Calculations on orthorhombic Zr3AlC [No. 63] with DFT-r2SCAN yield an RMS Fermi speed of 0.39 ×10⁶ m/s, an Allen–Dynes logarithmically averaged phonon energy of 21 meV, a root-mean-square phonon energy ħω_2 weighted by electron–phonon coupling of 28 meV, an Eliashberg function moment 2∫ω α²F(ω) dω of 330 meV², a median phonon energy weighted by α²F(ω)/ω of 20 meV and a high-energy cut-off of the phonon spectrum of 68 meV.

With DFT-r2SCAN, we obtain for rhombohedral Zr3O [No. 155] an RMS Fermi speed of 0.24 ×10⁶ m/s, a spin-summed density of states at the Fermi energy of 0.34 per eV per atom, an electron–phonon coupling constant λ of 0.24, an electron–phonon transport coupling constant λtr of 0.25, a phonon energy at which the cumulative transport electron-phonon coupling reaches half its total of 18 meV and a phonon energy at 50% accumulation of the 77 K electrical resistivity of 15 meV.

Calculations on B2 MgAu with DFT-r2SCAN yield an RMS Fermi speed of 1.43 ×10⁶ m/s, an Allen–Dynes logarithmically averaged phonon energy of 8.1 meV, a root-mean-square phonon energy ħω_2 weighted by electron–phonon coupling of 14 meV, an Eliashberg function moment 2∫ω α²F(ω) dω of 73 meV², a median phonon energy weighted by α²F(ω)/ω of 6.9 meV and a high-energy cut-off of the phonon spectrum of 34 meV.